KSn2Cl5 in I4/mcm by PBE → cell volume 949.0 Å³, number of atoms in the cell 32
rock salt hafnium nitride by optB88-vdW → cell volume 94.09 Å³, number of atoms in the cell 8
MnTi5S10 in P-3m1 by r2SCAN+rVV10 → cell volume 295.8 Å³, number of atoms in the cell 16
In12P6As3BiSb2 in #1 by PET-OMat-S (machine-learned potential) → cell volume 717.4 Å³, number of atoms in the cell 24
PdMn in #164 by PET-OMat-S (machine-learned potential) → cell volume (Z = 2) 52.19 Å³
orthorhombic silver indium sulfide by r2SCAN → cell volume 394.4 Å³, number of atoms in the cell 16
LiPd2Mg in #225 by r2SCAN → cell volume (Z = 4) 231.9 Å³, volume per atom 14.50 Å³
La4Te2SeS in P2/m by HSE06 → cell volume 240.7 Å³, number of formula units Z 1, volume per atom 30.08 Å³
low quartz (silica) by HSE06 → cell volume (9 atoms) 118.0 Å³
BaPd(PO4)2 in R-3 by r2SCAN → cell volume (hexagonal axes, Z = 3) 454.3 Å³, volume per atom 12.62 Å³
Y3GaO6 in #36 by r2SCAN → cell volume (40 atoms) 531.2 Å³
W4S3Se5 in #156 by GFN1-xTB (tight binding) → cell volume 216.4 Å³, number of formula units Z 1
Al5P3Sb2 in #160 by r2SCAN → cell volume (hexagonal axes) 715.9 Å³, number of formula units Z 3
RhCu2 in #139 by PET-OMat-S (machine-learned potential) → cell volume 76.11 Å³, number of formula units Z 2, volume per atom 12.69 Å³
In4AlP5 in #8 by PET-OMAD-S (machine-learned potential) → cell volume (20 atoms) 485.8 Å³, volume per atom 24.29 Å³
MoGa2B in P-1 by r2SCAN → cell volume (Z = 4) 232.3 Å³
BaCdAu2Zn in F222 by r2SCAN → cell volume (20 atoms) 488.6 Å³, volume per atom 24.43 Å³
gold(I) chloride in #194 by SCAN (remark: doubtful: it relaxed to a cell whose proportions differ from the given one's by over 8%) → cell volume (Z = 2) 105.3 Å³
KZn4As3 in #123 by MACE-MPA-0 (machine-learned potential) → cell volume 181.5 Å³, number of atoms in the cell 8
Ca3PdCu in P21/m by r2SCAN → cell volume (Z = 2) 260.4 Å³
LaHfO in #11 by r2SCAN → cell volume (Z = 2) 149.2 Å³, volume per atom 24.86 Å³
Pt2CuIn in #47 by SCAN+rVV10 → cell volume 59.82 Å³, number of atoms in the cell 4
NiInGe in #62 by r2SCAN → cell volume (12 atoms) 201.8 Å³
PbMgSe2 in #160 by LDA → cell volume (hexagonal axes, Z = 3) 331.8 Å³, volume per atom 27.65 Å³